Computed values

## Sn5PbC2Ge4 (space group C2)
PBEsol results
conventional cell volume (24 atoms): 584.1 Å³

## B4NP2As (space group Pmm2)
SevenNet-l3i5 (machine-learned potential) results
remark: doubtful: it relaxed to a cell whose proportions differ from the given one's by over 8%
unit-cell volume: 84.85 Å³
number of formula units Z: 1